Simulation summary

tetragonal AlCoFeO4 in P4122, #91, T = 300 K by r²SCAN+U -> κ_lat 19 W/m·K, isotopically pure lattice thermal conductivity 19 W/m·K, polycrystalline lattice thermal conductivity (100 nm grain size) 8.1 W/m·K, lattice thermal diffusivity (D_lat) 6.4 mm²/s, isochoric volumetric heat capacity 2.98 MJ/(m³ K), heat-capacity-weighted relative anharmonic linewidth (% of phonon frequency) 1.3
polar orthorhombic HfO2 in Pca21, #29, Mg–Mg complex (Mg_Hf–Mg_Hf) by r2SCAN meta-GGA (remark: the host may rearrange around Mg_Hf–Mg_Hf(0)) -> (2−/0) defect level above the top of the valence band 0.45 eV
orthorhombic CuSr2Zn5 in Cmcm, #63 by r2SCAN meta-GGA -> minimum Zn–Zn interatomic distance 2.51 Å, minimum Cu–Zn interatomic distance 2.56 Å, minimum Sr–Zn interatomic distance 3.19 Å
monoclinic Ag2BaIn2 in C2/c, #15 by r2SCAN meta-GGA -> V/N 27.7 Å³ per atom
trigonal Ba6ClI2N3 in P-3m1, #164 by HSE06 hybrid DFT -> theoretical direct gap E_g^dir 1.91 eV, theoretical E_g (with SOC) 1.90 eV, theoretical lowest direct energy gap with spin–orbit effects 1.90 eV
hexagonal AlLa3MgS7 in P63, #173, F replacing S (F_S), 6c site (0.1, 0.58, 0.27) by r²SCAN with HSE06 band edges (remark: further charges may be stable) -> (1−/1+) defect level above the top of the valence band 3.02 eV, (1−/1+) defect level below the bottom of the conduction band 0.35 eV
Ba2HTeO6 in P1 by r²SCAN shifted to the HSE06 gap -> refractive index extrapolated to infinite wavelength 1.86, electronic part of the relative permittivity (ε_el) 3.47, refractive index at a wavelength of 589 nm 1.94, optical anisotropy Δn in the long-wavelength limit 0.227, birefringence at 589 nm 0.326, photon energy hν at the 1 per micron onset of direct absorption 2.53 eV
Ti8CoIr in P21/m by DFT-LDA -> density of states N(E) averaged over approximately E_F ± 0.4 eV 1.325 states/eV per atom
tetragonal AsBaFMg in P4/nmm, #129, hole transport by r²SCAN+SOC -> largest ratio of power factor to scattering time at 300 K 10 ×10¹⁰ W/(m K² s), largest ratio of power factor to scattering time at 600 K 23 ×10¹⁰ W/(m K² s), largest ratio of power factor to scattering time at 900 K 38 ×10¹⁰ W/(m K² s)
orthorhombic Ru3Sc2Sn in Cmmm, #65 by HSE06 hybrid DFT -> formation energy from the elements -0.69 eV atom⁻¹
PbHfO3–La0.5Bi0.5Al0.25Lu0.75O3 heterointerface on PbHfO3(001) by a dielectric-dependent hybrid+SOC (remark: this method failed a lab check: barrier for electrons) -> band offset CBM(La0.5Bi0.5Al0.25Lu0.75O3) − CBM(PbHfO3) 0.645 eV
κ-FeMo4Zr9, neutral Fe-site vacancy (V_Fe), iron chemical potential at its upper limit by r2SCAN meta-GGA -> ΔE_f without atomic relaxation 0.40 eV, change in net magnetisation -1.8 μ_B
Pd2Tl3 in P-3m1, -1.6% biaxial strain in the (10-10) plane by r2SCAN meta-GGA -> softest optical mode frequency at q = 0 (negative if unstable) 52.15 cm⁻¹
monoclinic Ba2MgN4Re in P21/m, #11 by r2SCAN meta-GGA -> Re quadrupolar coupling magnitude 185 MHz, maximum rhenium nuclear quadrupole resonance (NQR) frequency 51.5 MHz
K2ZrGe2O7 in C2/c, Zr on K's site by r²SCAN with HSE06 band edges -> emission FWHM at 300 K for hole capture in charge state -3 0.67 eV
monoclinic Ge2La6Sb3Te in C2/m, #12 by r²SCAN+rVV10 -> lanthanum 5d occupation number per atom 2.0, lanthanum 4f occupation number per atom 0.1, E_F-referenced center of mass of the occupied La 4f partial DOS -1.00 eV, germanium 4s occupation number per atom 1.5, E_F-referenced center of mass of the occupied Ge 4s partial DOS -6.98 eV, germanium 4p occupation number per atom 3.1
Na3Ba3P2Bi in P-62m, at 3 GPa by DFT (PBEsol) -> theoretical minimum direct band gap 0.688 eV
Mg2Ga2Se5 in P-3m1 by r²SCAN+rVV10 shifted to the HSE06 gap -> theoretical onset energy in excess of the band gap E_g 0.73 eV, photon energy hν at the 10 per micron onset of direct absorption 3.20 eV, direct absorption coefficient at 589 nm 0.97 per μm, ideal solar cell efficiency η (thickness L = 0.5 μm, direct absorption) 18.4 %
monoclinic As4Ge2MgZn in Pc, #7 by DFT (PBEsol) -> softest optical mode frequency at q = 0 (negative if unstable) 48.09 cm⁻¹
cubic GaMnNiPd in F-43m, #216 by r2SCAN meta-GGA -> μ_0M_s 0.99 T, spin polarisation at the Fermi level -40 %
monoclinic CdNpO8Te2 in C2/m, #12 by r²SCAN+rVV10 -> intralayer electron effective mass 3.0 m_e, m*_DOS (electrons) 7.8 m_e, effective conduction band density of states (300 K) 5.4e+20 cm^-3, E(next same-spin CB) − E(lowest CB) 0.15 eV, hole DOS mass m_dh 34 m_e, effective DOS N_v (T = 300 K) 4.9e+21 cm^-3
tetragonal CuSi2Zr in P4/nmm, #129 by r2SCAN meta-GGA -> electron-phonon resistivity at 300 K 23.0 μΩ-cm
α-AgGaO2, Si replacing Ga (Si_Ga) by r²SCAN with HSE06 band edges (remark: further charges may be stable) -> (0/1+) defect level above the top of the valence band 1.98 eV, (0/1+) defect level below the bottom of the conduction band 0.04 eV
orthorhombic FeLaO3 by r²SCAN+U -> mean atoms-in-molecules (AIM) charge on La 2.15 e, mean atoms-in-molecules (AIM) charge on Fe 1.89 e, mean atoms-in-molecules (AIM) charge on O -1.35 e
crystalline V3NbC4/a-Al2O3 by r²SCAN with HSE06 band edges (remark: a learned potential made the glass; doubtful) -> Schottky barrier Φ_p 3.923 eV
NiCu6 in C2/m, +1.5% uniaxial strain along [010], other dimensions held by MEAM (force field) -> elastic strain energy 1.907 meV atom⁻¹, uniaxial tensile stress (negative in compression) 3.392 GPa
rhombohedral Fe9Hf2Sc in R-3m, #166, -4.5% axial strain along [0001] at fixed cross-section by DFT (PBEsol) -> magnetic moment 0.96 Bohr magnetons per atom
monoclinic Al2GaSr8 in C2/m, #12 by r2SCAN meta-GGA -> worst-axis ρ_0λ 180 ×10⁻¹⁶ Ω m², spin polarization of the current 94 %
4H-AlN in P63mc, #186, Be replacing Al (Be_Al), 2b site (1/3, 2/3, 0.25) by r²SCAN with HSE06 band edges (remark: further charges may be stable) -> E_ZPL (electron capture, initial charge 0) 3.86 eV, Franck–Condon shift for electron capture at charge 0 1.14 eV, mean phonon energy of the q → q − 1 electron-capture transition with q = 0 66 meV, lower bound on the Huang–Rhys factor S for electron capture in charge state 0 17.1, classical barrier height E_b for radiationless electron capture at defect charge 0 1.64 eV, peak emission energy E_em for electron capture at charge 0 (if radiative) 2.73 eV
orthorhombic AsSTi in Immm, #71 by r2SCAN meta-GGA -> sulfur 3p occupation number per atom 4.6, E_F-referenced center of mass of the occupied S 3p partial DOS -3.53 eV
orthorhombic Cd2MgS3 in Cmc21, #36 by G₀W₀@r²SCAN, before the exciton -> theoretical G₀W₀ quasiparticle gap (excitonic effects neglected) 3.45 eV
CaInAsSe in R3m by SevenNet-0 (machine-learned potential) -> Hill-averaged shear modulus G_H 8.42 GPa, Young's modulus (Voigt–Reuss–Hill average) 23.38 GPa, elastic constant C11 48.90 GPa, elastic constant C12 25.32 GPa, elastic constant C13 26.60 GPa, elastic constant C33 59.94 GPa